First-principles data

With r2SCAN meta-GGA, we obtain for MnCo2Ge (Fm-3m) (-0.8% biaxial strain in the (001) plane) a volume of 11.4 Å³/atom.